{"compound": "tetragonal PbTiO₃", "space_group": "P4mm", "system": "Cd-for-Ti substitution, substituted fraction x = 1/8", "method": "HSE06", "calculated widest gap near the Fermi level [eV]": 3.050, "calculated gap between filled and empty levels [eV]": 0.000}
{"compound": "Ga(NO2)(NO3)4", "space_group": "I-4", "system": "(121) surface", "method": "r²SCAN+rVV10", "remark": "perhaps lowered by a distortion", "surface energy [J/m²]": 0.25}
{"compound": "Zr3Ru", "space_group": "I-42m", "system": "(100) surface", "method": "r²SCAN", "surface energy [J/m²]": 1.74}
{"compound": "Zr₂AtCl₅", "space_group": "Amm2", "method": "r²SCAN+rVV10", "hole mass (along a) [m_e]": 0.073, "hole mass (along c) [m_e]": 5.5}
{"compound": "CaLa₂ScSe₄", "space_group": "P2/m", "method": "r²SCAN+rVV10", "mean Bader basin volume (Ca) [Å³]": 13.2, "mean Bader basin volume (La) [Å³]": 23.5, "mean Bader basin volume (Sc) [Å³]": 12.2, "mean Bader basin volume (Se) [Å³]": 32.5}
{"compound": "NbOsTe₄", "space_group": "Pmn2₁", "system": "189Os nuclear gamma resonance (NGR) spectrum", "method": "r²SCAN+rVV10", "mean isomer shift against a source of ¹⁸⁹Ir [mm/s]": 0.62}
{"compound": "LaPt₂GeSi", "space_group": "P4/nmm", "method": "r²SCAN", "wavelength (dip in reflectance) [nm]": 530, "reflectance (dip in reflectance) [%]": 41}
{"compound": "KTl₂AsI₆", "space_group": "R3", "method": "r²SCAN+rVV10", "mean Bader charge (K) [e]": 0.81, "mean Bader charge (Tl) [e]": 0.63, "mean Bader charge (As) [e]": 0.70, "mean Bader charge (I) [e]": -0.46}
{"compound": "Ba₂BiGa₁₁O₂₀", "space_group": "Cm", "method": "r²SCAN", "volume [Å³ per atom]": 13.2}
{"compound": "BaHg₄F₁₂", "space_group": "Im3̄m", "method": "r²SCAN", "plasma frequency [eV]": 2.63, "rms Fermi velocity [×10⁵ m/s]": 4.22, "resistivity times mean free path [×10⁻¹⁶ Ω m²]": 30.3}
{"compound": "AuAlSe₂", "space_group": "Ibam", "system": "As-for-Se substitution, at the chemical potential limit most favorable to the defect", "method": "r²SCAN+rVV10 with HSE06 band edges", "formation energy with Fermi level in mid gap [eV]": 0.88}
{"compound": "CuZn(110) bonded to CoSi(110)", "method": "r²SCAN+rVV10", "work of separation [J/m²]": 2.62, "work of adhesion (at most twice the metal's surface energy) [J/m²]": 2.62, "contact angle [degrees]": 51, "spacing [Å]": 1.53}
{"compound": "Nb2O3F3", "space_group": "I213", "method": "r²SCAN", "volume [Å³ per atom]": 15.6}
{"compound": "In(101) on LiYF4(101) (scheelite structure)", "method": "r²SCAN+rVV10", "remark": "this method failed a lab check: a work of adhesion's change between two substrates", "work of separation [J/m²]": 0.29, "work of adhesion (at most twice the metal's surface energy) [J/m²]": 0.29, "contact angle [degrees]": 116}
{"compound": "Ti₅NbC₂As₂", "space_group": "Amm2", "method": "r²SCAN+rVV10", "remark": "doubtful: it includes the strain energy of another functional's geometry", "formation energy [eV per atom]": -1.01}
{"compound": "AlTa₃(PO₄)₆", "space_group": "R3", "method": "r²SCAN", "strongest Raman line [cm-1]": 1331, "strongest Raman line percent of area": 17, "strongest Raman line efficiency [×10⁻⁹ per cm per sr]": 66, "total Raman efficiency [×10⁻⁹ per cm per sr]": 390, "mean electronic permittivity": 2.99}
{"compound": "SrCu₃Ga₂", "space_group": "Cmcm", "method": "r²SCAN", "formation energy [eV per atom]": -0.26}
{"compound": "Ti₂CrPtN", "space_group": "P4/mmm", "method": "r²SCAN", "resistivity times mean free path along worst axis [×10⁻¹⁶ Ω m²]": 18.5}
{"compound": "BiAlIrO₆", "space_group": "P3̄1c", "method": "r²SCAN", "energy above hull [meV/atom]": 24, "cohesive energy [eV/atom]": 4.94, "density [g/cm³]": 7.99, "formation energy with spin-orbit coupling [eV/atom]": -1.550}
{"compound": "NaBa₄Pu₃O₁₂", "space_group": "C2/m", "method": "r²SCAN", "energy above hull [meV/atom]": 0.0, "cohesive energy [eV/atom]": 5.74, "density [g/cm³]": 7.57, "formation energy with spin-orbit coupling [eV/atom]": -3.143}
{"compound": "CaAuInAl", "space_group": "Amm2", "method": "r²SCAN", "unscreened plasma energy of free electrons [eV]": 4.46, "least unscreened plasma energy over polarisations [eV]": 3.89, "lowest plasmon [eV]": 12.29, "plasmonic quality −ε1/ε2 at 633 nm": 0.04, "sunlight absorbed by an opaque piece [%]": 41, "daylight through a 10 nm film [%]": 20}
{"compound": "Sr₂MgBiSb", "space_group": "Cmc2₁", "system": "vacancy on the Sb sublattice", "method": "r²SCAN+rVV10 with HSE06 band edges", "unpaired electrons (charge +2)": 1, "unpaired electrons (charge +1)": 0.00, "unpaired electrons (charge 0)": 1}
{"compound": "N-Nb₂O₅(2 0 1̄) slab", "system": "O (out of NbO) termination above Nb (out of NbO₂), 2 O (out of NbO₂), Nb (out of NbO) and 2 O, from the bulk band edges", "experimental value": "Nb2O5 (phase not stated): surface ionisation energy = 7.79 eV", "method": "HSE06", "surface ionization energy [eV]": 6.92}
{"compound": "Ag₃AsO₄", "space_group": "C2/c", "method": "HSE06 + SOC", "undoped Seebeck coefficient (900 K) [μV/K]": -558}
{"compound": "Au₃Sb₂F₁₈", "space_group": "P2₁/c", "method": "r²SCAN+rVV10 and HSE06", "strongest infrared line [cm-1]": 545, "strongest infrared line's intensity [km/mol]": 650, "total infrared intensity [km/mol]": 4648, "highest polar longitudinal frequency [cm-1]": 702}
{"compound": "ordered ZrSb₀.₅P₀.₅", "space_group": "P6₃/mmc", "method": "r²SCAN", "volume [Å³ per atom]": 21.3}
{"compound": "scheelite-type NaReO₄", "system": "calculated at 300 K", "method": "r²SCAN", "lattice thermal conductivity (a) [W/(m K)]": 0.93, "lattice thermal conductivity (b) [W/(m K)]": 0.93, "lattice thermal conductivity (c) [W/(m K)]": 0.84}
{"compound": "TiAl₃(112) (I4/mmm) deposited on HfO₂(110) (Pca2₁), coincidence cell 2", "method": "r²SCAN+rVV10", "remark": "this method failed a lab check: work of separation", "work of separation [J/m²]": 1.56}
{"compound": "CaLaMg", "space_group": "I4mm", "method": "r²SCAN", "permittivity at 633 nm (ε1)": -11, "permittivity at 633 nm (ε2)": 13}
{"compound": "Ac₄SbS₃", "space_group": "I4/mmm", "method": "r²SCAN", "least plasma energy over polarisations [eV]": 4.77, "ratio of the second-greatest to the greatest of the three principal plasma energies": 1, "share of sunlight that a flat surface absorbs [%]": 47, "transmittance of daylight through a film 200 nm thick [%]": 6, "plasmonic quality −ε1/ε2 at 555 nm": 0.00, "reflectance at 555 nm [%]": 10}
{"compound": "RhPdCu", "space_group": "P4/nmm", "method": "r²SCAN", "shear modulus [GPa]": 74.1, "Young's modulus [GPa]": 198, "Poisson ratio": 0.34, "density [g/cm³]": 11.2, "hydrostatic bulk modulus [GPa]": 200, "universal anisotropy index": 0.86}
{"compound": "Sn5O6", "space_group": "P21/c", "system": "electrons", "method": "HSE06 + SOC", "Seebeck coefficient at 900 K (doping 1e+18 per cm³) [μV/K]": -650, "Seebeck coefficient at 900 K (doping 1e+19 per cm³) [μV/K]": -452, "Seebeck coefficient at 900 K (doping 1e+20 per cm³) [μV/K]": -258, "Seebeck coefficient at 900 K (doping 1e+21 per cm³) [μV/K]": -94}